crystal & symmetry & case & theory & remark & result \\
\hline
L10 VPt & - & - & DFT (LDA) & - & formation enthalpy -0.57 eV atom⁻¹ \\
P2 Pt1 Rb3 & C2/c, #15 & - & r2SCAN+rVV10 & - & N_5d(E$_{F}$) of Pt in states/(eV·Pt atom) 0.14; N_3p(E$_{F}$) of P in states/(eV·P atom) 0.23 \\
Ga2 Sc3 Zn3 & Cmcm, #63 & - & DFT-r2SCAN & - & lightness in the CIE L*a*b* color space 76; a* 3; b* value 7; CIE 1976 a,b chroma 7 \\
Lu1 O8 Ta2 Y1 & C2, #5 & neutral point defect V$_{O}$ (site 4 of 4), 24-atom cell & HSE06@PBE & - & calculated widest gap in the density of states around E$_{F}$ 3.523 eV; calculated highest occupied to lowest unoccupied eigenvalue gap 2.357 eV \\
C18H32CdN6O8 & C2 & Cl on O's site, site 4c at 0.07 0.29 0.31 & DD-RSH-CAM & - & (0/+1) level relative to the valence band maximum 4.95 eV; (0/+1) level's depth below the conduction band minimum 4.14 eV; (−1/0) level relative to the valence band maximum 6.31 eV; (−1/0) level's depth below the conduction band minimum 2.78 eV \\
Cl6 Li1 Mo1 Tl1 & C2, #5 & - & DFT-HSE06 & - & max. abs. magnetic moment per Mo atom (within atomic spheres) 1.39 μ_B \\
Al1 N2 Ti1 & P4/mmm, #123 & Ti 2p, reference: titanium, in space group 194 & DFT-r2SCAN & - & BE relative to E$_{F}$ 454.63 eV; shift in binding energy 0.83 eV; initial-state contribution to the core-level shift 1.05 eV; final-state contribution to the core-level shift -0.21 eV \\
P-3m1 Sb2Te(0001) on P-4m2 Ga2AsP(100) [zincblende (110)] & - & - & r2SCAN+rVV10 & - & shortest interatomic distance across the interface 2.77 Å; interface dipole potential -0.227 eV \\
Ba3 Fe2 Hf1 O9 & P$\bar{3}$m1, #164 & - & r2SCAN+U & - & O 2p orbital occupancy per atom 5.1; DOS-weighted average of E − E$_{F}$ over occupied O 2p states -2.02 eV \\
Br3 Cl1 Mn2 & C2/m, #12 & - & r2SCAN+U+rVV10 & - & electron band mass 1.80 m₀ \\
langasite-type La$_{3}$Ga$_{5}$ZrO$_{14}$ & - & hole-type charge carriers & r2SCAN with spin–orbit coupling & - & Seebeck coefficient (1e+18 cm⁻³ doping, 300 K) 737 μV/K; Seebeck coefficient (1e+19 cm⁻³ doping, 300 K) 539 μV/K; Seebeck coefficient (1e+20 cm⁻³ doping, 300 K) 343 μV/K; Seebeck coefficient (1e+21 cm⁻³ doping, 300 K) 155 μV/K \\
ditin trisulfide & P2$_{1}$/m, #11 & conduction electrons & r2SCAN with spin–orbit coupling & The undoped crystal's own electrons and holes change the coefficient by 10 μV/K or more up to 10¹⁸ per cm³ at 600 K and up to 10¹⁹ at 900 K, and the second set's often at heavier doping and lower temperature too. Those values hang on the gap, and on giving electrons and holes the same relaxation time. r2SCAN usually makes a gap too narrow. HSE06 gives these bands a gap of 0.95 eV & max. power factor/τ (Seebeck magnitude ≥ 100 μV/K, T = 300 K) 11 ×10¹⁰ W/(m K² s) \\
Na3Pu2SbTe6 & C2/m & 121Sb Mössbauer spectrum & r2SCAN+rVV10 & - & chemical isomer shift of antimony with respect to InSb -7.14 mm/s; quadrupole coupling eQV_zz at the Sb site 1.73 mm/s; electric field gradient V$_{zz}$ at Sb -3.94 ×10²¹ V/m²; EFG asymmetry parameter η at the Sb site 0.08 \\
Br3 I1 K4 & Cmmm, #65 & - & r2SCAN+rVV10 & - & convex hull distance ΔE$_{hull}$ 8 meV per atom; E$_{coh}$ 3.10 eV atom⁻¹; theoretical density 2.94 g cm⁻³; ΔE$_{f}$ with SOC -1.894 eV atom⁻¹ \\
gadolinium ferrite & Pnma, #62 & at 600 K & r2SCAN+U & - & frequency below which phonons contribute 50% of κ$_{L}$ in 100 nm grains 67 cm^-1; frequency below which phonons contribute 90% of κ$_{L}$ in 100 nm grains 321 cm^-1 \\
Cl6 Hg1 Rb1 Tl1 & P312, #149 & - & DFT-HSE06 & - & calculated band gap 3.27 eV \\